First-principles data

V2NbO7 in Pa-3 was studied in r2SCAN, where its total spin moment equals 0.85 μB/formula unit. Within optPBE-vdW, TbB6 (terbium hexaboride) in Pm-3m (remark: another spin order may be lower) is found to have a net moment of 5.58 μB per formula unit. Within r2SCAN+rVV10, Cu3P (copper(I) phosphide) in I-4 is found to have a total spin moment of 0.00 μB/formula unit. Dy4BaRaO8 in Pmc2_1 was studied in PBE0 (remark: 4f moments left out), where its magnetic moment equals 0.00 μB per formula unit. Within r2SCAN+rVV10, BiAgCaTe3 in P3m1 is found to have a net moment of 0.00 μB/formula unit. Within r2SCAN, Zn9Mo in P-3m1 is found to have a magnetic moment of 0.00 μB per formula unit. Within r2SCAN, Pb3CaCl4F4 in P4mm is found to have a net magnetic moment of 0.00 μB per formula unit. CuLuBaS3 in Cmcm was studied in PBE, where its magnetic moment per formula unit equals 0.00 μB. IrScBaO6 in P312 was studied in PBEsol (remark: other calculations of this phase find no net moment), where its magnetic moment equals 1.97 μB per formula unit. Al2BN3 in Cmc2_1 was studied in r2SCAN, where its net magnetic moment equals 0.00 μB per formula unit. Within r2SCANh, CdCa3O4 in Cmmm is found to have a magnetic moment of 0.00 μB/formula unit. HgCu2GeTeS3 in Cm was studied in r2SCAN, where its total spin moment equals 0.00 μB per formula unit.